Crystal	Space group	Theory	Remark	Magnetic moment [μB/formula unit]
TmTa3C4	Cmmm	r2SCAN meta-GGA	4f moments left out	0.00
AuSn₄	P4/mcc, no. 124	GGA-PBE	-	0.00
NbAgCo₃Ni	R3m, no. 160	r2SCAN meta-GGA	another spin order may be lower	4.17
AcTc₂Si₂	I4/mmm, no. 139	GGA-PBE	-	0.00
MnNiAl2	Cmmm	r2SCAN meta-GGA	another spin order may be lower	2.84
Y₁₂Si₅S₂₈	P1, no. 1	r²SCAN+rVV10	-	0.00
silver metaantimonate	C2/m, no. 12	r2SCAN meta-GGA	-	0.00
FeRh₃Al₂	P4/mmm, no. 123	HISS	-	4.79
palmierite-type strontium orthovanadate	-	r²SCAN+D3	-	0.00
Y₂Cr₂Al₂O₉	Pbam, no. 55	r2SCAN meta-GGA	-	0.00
LiCu₁₅Mo₈O₃₂	C2, no. 5	r²SCANh	-	0.00
FeNiPt	Imm2, no. 44	r2SCAN meta-GGA	-	4.16
Ca₇Sn₁₆NbO₃₂	Cm, no. 8	r²SCANh	the magnetic order is undecided	3.00
Mn₄InAl₅	P4/nmm, no. 129	r2SCAN meta-GGA	-	0.00
YCu₁₈Sc₁₇O₃₆	P3̄m1, no. 164	r²SCANh	-	0.00
Eu₂C₆HS	P3m1, no. 156	r2SCAN meta-GGA	-	13.58